{"compound": "amorphous germanium-tellurium-selenium (33 at.% Ge, 16 at.% Te and 51 at.% Se)", "method": "r2SCAN+rVV10", "remark": "a learned potential made the glass", "specific heat capacity in the harmonic approximation at 500 K [kJ/(kg K)]": 0.289, "specific heat capacity in the harmonic approximation at 600 K [kJ/(kg K)]": 0.291}
{"compound": "a-Hf24.6Al16.4O29.5N29.5", "method": "r2SCAN+rVV10", "remark": "a learned potential made the glass", "specific heat capacity in the harmonic approximation at 100 K [kJ/(kg K)]": 0.120, "specific heat capacity in the harmonic approximation at 150 K [kJ/(kg K)]": 0.183, "specific heat capacity in the harmonic approximation at 200 K [kJ/(kg K)]": 0.236, "specific heat capacity in the harmonic approximation at 250 K [kJ/(kg K)]": 0.279, "specific heat capacity in the harmonic approximation at 300 K [kJ/(kg K)]": 0.311, "specific heat capacity in the harmonic approximation at 400 K [kJ/(kg K)]": 0.354}
{"compound": "cobalt-gallium-zirconium metallic glass (68 at.% Co, 20 at.% Ga and 12 at.% Zr)", "method": "r²SCAN", "remark": "a learned potential made the glass", "specific heat capacity in the harmonic approximation at 100 K [kJ/(kg K)]": 0.231, "specific heat capacity in the harmonic approximation at 150 K [kJ/(kg K)]": 0.298, "specific heat capacity in the harmonic approximation at 200 K [kJ/(kg K)]": 0.331, "specific heat capacity in the harmonic approximation at 250 K [kJ/(kg K)]": 0.349, "specific heat capacity in the harmonic approximation at 300 K [kJ/(kg K)]": 0.359, "specific heat capacity in the harmonic approximation at 400 K [kJ/(kg K)]": 0.369}
{"compound": "a-Si-La-Al-O (cation ratio Si:La:Al = 67:19:14)", "method": "r2SCAN+rVV10", "remark": "a learned potential made the glass", "specific heat capacity in the harmonic approximation at 500 K [kJ/(kg K)]": 0.728, "specific heat capacity in the harmonic approximation at 600 K [kJ/(kg K)]": 0.770}
{"compound": "a-Al20.2Ba8.8Mg8.3Si6.6O47.1N9", "method": "r2SCAN+rVV10", "remark": "a learned potential made the glass", "specific heat capacity in the harmonic approximation at 100 K [kJ/(kg K)]": 0.214, "specific heat capacity in the harmonic approximation at 150 K [kJ/(kg K)]": 0.331, "specific heat capacity in the harmonic approximation at 200 K [kJ/(kg K)]": 0.428, "specific heat capacity in the harmonic approximation at 250 K [kJ/(kg K)]": 0.506, "specific heat capacity in the harmonic approximation at 300 K [kJ/(kg K)]": 0.567, "specific heat capacity in the harmonic approximation at 400 K [kJ/(kg K)]": 0.651}
{"compound": "amorphous Zr95Sr5 oxide", "method": "r2SCAN+rVV10", "remark": "a learned potential made the glass", "specific heat capacity in the harmonic approximation at 100 K [kJ/(kg K)]": 0.176, "specific heat capacity in the harmonic approximation at 150 K [kJ/(kg K)]": 0.279, "specific heat capacity in the harmonic approximation at 200 K [kJ/(kg K)]": 0.359, "specific heat capacity in the harmonic approximation at 250 K [kJ/(kg K)]": 0.417, "specific heat capacity in the harmonic approximation at 300 K [kJ/(kg K)]": 0.459, "specific heat capacity in the harmonic approximation at 400 K [kJ/(kg K)]": 0.511}
{"compound": "a-Si24.3B12.5O55N8.2", "method": "r2SCAN+rVV10", "remark": "a learned potential made the glass; the cells have voids", "specific heat capacity in the harmonic approximation at 500 K [kJ/(kg K)]": 1.03, "specific heat capacity in the harmonic approximation at 600 K [kJ/(kg K)]": 1.11}
{"compound": "Fe4P metallic glass", "method": "r²SCAN", "remark": "a learned potential made the glass", "specific heat capacity in the harmonic approximation at 100 K [kJ/(kg K)]": 0.251, "specific heat capacity in the harmonic approximation at 150 K [kJ/(kg K)]": 0.346, "specific heat capacity in the harmonic approximation at 200 K [kJ/(kg K)]": 0.397, "specific heat capacity in the harmonic approximation at 250 K [kJ/(kg K)]": 0.426, "specific heat capacity in the harmonic approximation at 300 K [kJ/(kg K)]": 0.444, "specific heat capacity in the harmonic approximation at 400 K [kJ/(kg K)]": 0.463}
{"compound": "a-Bi-Al-Zn-O (cation ratio Bi:Al:Zn = 63:24:13)", "method": "r2SCAN+rVV10", "remark": "a learned potential made the glass", "specific heat capacity in the harmonic approximation at 100 K [kJ/(kg K)]": 0.145, "specific heat capacity in the harmonic approximation at 150 K [kJ/(kg K)]": 0.197, "specific heat capacity in the harmonic approximation at 200 K [kJ/(kg K)]": 0.235, "specific heat capacity in the harmonic approximation at 250 K [kJ/(kg K)]": 0.264, "specific heat capacity in the harmonic approximation at 300 K [kJ/(kg K)]": 0.285, "specific heat capacity in the harmonic approximation at 400 K [kJ/(kg K)]": 0.311}
{"compound": "amorphous Ti62Zr38 oxide", "method": "r2SCAN+rVV10", "remark": "a learned potential made the glass", "specific heat capacity in the harmonic approximation at 500 K [kJ/(kg K)]": 0.686, "specific heat capacity in the harmonic approximation at 600 K [kJ/(kg K)]": 0.711}
{"compound": "amorphous Sb18Se51Te31", "method": "r2SCAN+rVV10", "remark": "a learned potential made the glass", "specific heat capacity in the harmonic approximation at 500 K [kJ/(kg K)]": 0.242, "specific heat capacity in the harmonic approximation at 600 K [kJ/(kg K)]": 0.243}
{"compound": "a-(Zr0.53Si0.47)O2", "method": "r2SCAN+rVV10", "remark": "a learned potential made the glass", "specific heat capacity in the harmonic approximation at 500 K [kJ/(kg K)]": 0.672, "specific heat capacity in the harmonic approximation at 600 K [kJ/(kg K)]": 0.705}
{"compound": "a-Si0.275C0.725:H (31 at.% H, mass density 1.668 g cm⁻³)", "method": "r2SCAN+rVV10", "remark": "a learned potential made the glass", "specific heat capacity in the harmonic approximation at 500 K [kJ/(kg K)]": 1.34, "specific heat capacity in the harmonic approximation at 600 K [kJ/(kg K)]": 1.48}
{"compound": "amorphous germanium-tellurium-selenium (5 at.% Ge, 10 at.% Te and 85 at.% Se)", "method": "r2SCAN+rVV10", "remark": "a learned potential made the glass", "specific heat capacity in the harmonic approximation at 500 K [kJ/(kg K)]": 0.294, "specific heat capacity in the harmonic approximation at 600 K [kJ/(kg K)]": 0.295}
{"compound": "amorphous Ga26Ge12Te62", "method": "r2SCAN+rVV10", "remark": "a learned potential made the glass", "specific heat capacity in the harmonic approximation at 100 K [kJ/(kg K)]": 0.181, "specific heat capacity in the harmonic approximation at 150 K [kJ/(kg K)]": 0.207, "specific heat capacity in the harmonic approximation at 200 K [kJ/(kg K)]": 0.218, "specific heat capacity in the harmonic approximation at 250 K [kJ/(kg K)]": 0.224, "specific heat capacity in the harmonic approximation at 300 K [kJ/(kg K)]": 0.227, "specific heat capacity in the harmonic approximation at 400 K [kJ/(kg K)]": 0.231}
{"compound": "calcium-zirconium-magnesium-phosphorus metallic glass (59 at.% Ca, 20 at.% Zr, 16 at.% Mg and 5 at.% P)", "method": "r²SCAN", "remark": "a learned potential made the glass; the alloy has partly unmixed", "specific heat capacity in the harmonic approximation at 100 K [kJ/(kg K)]": 0.384, "specific heat capacity in the harmonic approximation at 150 K [kJ/(kg K)]": 0.452, "specific heat capacity in the harmonic approximation at 200 K [kJ/(kg K)]": 0.482, "specific heat capacity in the harmonic approximation at 250 K [kJ/(kg K)]": 0.497, "specific heat capacity in the harmonic approximation at 300 K [kJ/(kg K)]": 0.506, "specific heat capacity in the harmonic approximation at 400 K [kJ/(kg K)]": 0.515}
{"compound": "iron-cobalt-molybdenum-boron metallic glass (55 at.% Fe, 22 at.% Co, 10 at.% Mo and 13 at.% B)", "method": "r²SCAN", "remark": "a learned potential made the glass", "specific heat capacity in the harmonic approximation at 100 K [kJ/(kg K)]": 0.225, "specific heat capacity in the harmonic approximation at 150 K [kJ/(kg K)]": 0.310, "specific heat capacity in the harmonic approximation at 200 K [kJ/(kg K)]": 0.357, "specific heat capacity in the harmonic approximation at 250 K [kJ/(kg K)]": 0.386, "specific heat capacity in the harmonic approximation at 300 K [kJ/(kg K)]": 0.404, "specific heat capacity in the harmonic approximation at 400 K [kJ/(kg K)]": 0.425}
{"compound": "a-In-Mg-Si-O (cation ratio In:Mg:Si = 56:24:20)", "method": "r2SCAN+rVV10", "remark": "a learned potential made the glass", "specific heat capacity in the harmonic approximation at 500 K [kJ/(kg K)]": 0.547, "specific heat capacity in the harmonic approximation at 600 K [kJ/(kg K)]": 0.567}
{"compound": "a-IGTO (Ga:In:Sn = 36:33:31)", "method": "r2SCAN+rVV10", "remark": "a learned potential made the glass", "specific heat capacity in the harmonic approximation at 500 K [kJ/(kg K)]": 0.469, "specific heat capacity in the harmonic approximation at 600 K [kJ/(kg K)]": 0.484}
{"compound": "amorphous arsenic-tellurium-selenium (12 at.% As, 50 at.% Te and 38 at.% Se)", "method": "r2SCAN+rVV10", "remark": "a learned potential made the glass", "specific heat capacity in the harmonic approximation at 100 K [kJ/(kg K)]": 0.193, "specific heat capacity in the harmonic approximation at 150 K [kJ/(kg K)]": 0.216, "specific heat capacity in the harmonic approximation at 200 K [kJ/(kg K)]": 0.227, "specific heat capacity in the harmonic approximation at 250 K [kJ/(kg K)]": 0.232, "specific heat capacity in the harmonic approximation at 300 K [kJ/(kg K)]": 0.235, "specific heat capacity in the harmonic approximation at 400 K [kJ/(kg K)]": 0.238}
{"compound": "amorphous Hf93Ge7 oxide", "method": "r2SCAN+rVV10", "remark": "a learned potential made the glass", "specific heat capacity in the harmonic approximation at 500 K [kJ/(kg K)]": 0.328, "specific heat capacity in the harmonic approximation at 600 K [kJ/(kg K)]": 0.339}
{"compound": "amorphous germanium-tellurium-selenium-sulfur (34 at.% Ge, 26 at.% Te, 30 at.% Se and 10 at.% S)", "method": "r2SCAN+rVV10", "remark": "a learned potential made the glass", "specific heat capacity in the harmonic approximation at 500 K [kJ/(kg K)]": 0.288, "specific heat capacity in the harmonic approximation at 600 K [kJ/(kg K)]": 0.290}
{"compound": "amorphous germanium-arsenic-selenium (23 at.% Ge, 35 at.% As and 42 at.% Se)", "method": "r2SCAN+rVV10", "remark": "a learned potential made the glass", "specific heat capacity in the harmonic approximation at 100 K [kJ/(kg K)]": 0.219, "specific heat capacity in the harmonic approximation at 150 K [kJ/(kg K)]": 0.266, "specific heat capacity in the harmonic approximation at 200 K [kJ/(kg K)]": 0.290, "specific heat capacity in the harmonic approximation at 250 K [kJ/(kg K)]": 0.302, "specific heat capacity in the harmonic approximation at 300 K [kJ/(kg K)]": 0.309, "specific heat capacity in the harmonic approximation at 400 K [kJ/(kg K)]": 0.317}
{"compound": "a-Sn-Al-W-O (cation ratio Sn:Al:W = 59:22:19)", "method": "r2SCAN+rVV10", "remark": "a learned potential made the glass", "specific heat capacity in the harmonic approximation at 500 K [kJ/(kg K)]": 0.464, "specific heat capacity in the harmonic approximation at 600 K [kJ/(kg K)]": 0.482}
{"compound": "iron-niobium-boron metallic glass (82 at.% Fe, 5 at.% Nb and 13 at.% B)", "method": "r²SCAN", "remark": "a learned potential made the glass; some cells are partly ordered", "specific heat capacity in the harmonic approximation at 100 K [kJ/(kg K)]": 0.232, "specific heat capacity in the harmonic approximation at 150 K [kJ/(kg K)]": 0.323, "specific heat capacity in the harmonic approximation at 200 K [kJ/(kg K)]": 0.375, "specific heat capacity in the harmonic approximation at 250 K [kJ/(kg K)]": 0.406, "specific heat capacity in the harmonic approximation at 300 K [kJ/(kg K)]": 0.426, "specific heat capacity in the harmonic approximation at 400 K [kJ/(kg K)]": 0.448}
{"compound": "amorphous La-doped HfO2 (12 cation % La)", "method": "r2SCAN+rVV10", "remark": "a learned potential made the glass", "specific heat capacity in the harmonic approximation at 500 K [kJ/(kg K)]": 0.322, "specific heat capacity in the harmonic approximation at 600 K [kJ/(kg K)]": 0.332}
{"compound": "amorphous germanium-selenium-sulfur (9 at.% Ge, 81 at.% Se and 10 at.% S)", "method": "r2SCAN+rVV10", "remark": "a learned potential made the glass", "specific heat capacity in the harmonic approximation at 500 K [kJ/(kg K)]": 0.331, "specific heat capacity in the harmonic approximation at 600 K [kJ/(kg K)]": 0.333}
{"compound": "amorphous Ge49S37Se14", "method": "r2SCAN+rVV10", "remark": "a learned potential made the glass", "specific heat capacity in the harmonic approximation at 500 K [kJ/(kg K)]": 0.414, "specific heat capacity in the harmonic approximation at 600 K [kJ/(kg K)]": 0.418}
{"compound": "a-Zr-Ta-Hf-O (cation ratio Zr:Ta:Hf = 43:34:23)", "method": "r2SCAN+rVV10", "remark": "a learned potential made the glass", "specific heat capacity in the harmonic approximation at 500 K [kJ/(kg K)]": 0.397, "specific heat capacity in the harmonic approximation at 600 K [kJ/(kg K)]": 0.411}
{"compound": "a-Si24.3Al13Zr3.2O29.1N30.3", "method": "r2SCAN+rVV10", "remark": "a learned potential made the glass", "specific heat capacity in the harmonic approximation at 100 K [kJ/(kg K)]": 0.192, "specific heat capacity in the harmonic approximation at 150 K [kJ/(kg K)]": 0.339, "specific heat capacity in the harmonic approximation at 200 K [kJ/(kg K)]": 0.470, "specific heat capacity in the harmonic approximation at 250 K [kJ/(kg K)]": 0.582, "specific heat capacity in the harmonic approximation at 300 K [kJ/(kg K)]": 0.674, "specific heat capacity in the harmonic approximation at 400 K [kJ/(kg K)]": 0.809}
{"compound": "a-B25.2Mg22.3O37.3N15.2", "method": "r2SCAN+rVV10", "remark": "a learned potential made the glass", "specific heat capacity in the harmonic approximation at 100 K [kJ/(kg K)]": 0.303, "specific heat capacity in the harmonic approximation at 150 K [kJ/(kg K)]": 0.496, "specific heat capacity in the harmonic approximation at 200 K [kJ/(kg K)]": 0.660, "specific heat capacity in the harmonic approximation at 250 K [kJ/(kg K)]": 0.795, "specific heat capacity in the harmonic approximation at 300 K [kJ/(kg K)]": 0.906, "specific heat capacity in the harmonic approximation at 400 K [kJ/(kg K)]": 1.07}
{"compound": "a-Al-Hf-Mg-O (cation ratio Al:Hf:Mg = 39:37:24)", "method": "r2SCAN+rVV10", "remark": "a learned potential made the glass", "specific heat capacity in the harmonic approximation at 500 K [kJ/(kg K)]": 0.518, "specific heat capacity in the harmonic approximation at 600 K [kJ/(kg K)]": 0.539}